r²SCAN run on TlEu(SO4)2 in P2/c finished: ΔEf = -1.92 eV per atom
MS-PBEl run on MgZrAuAg in F-43m finished: ΔEf = -0.49 eV per atom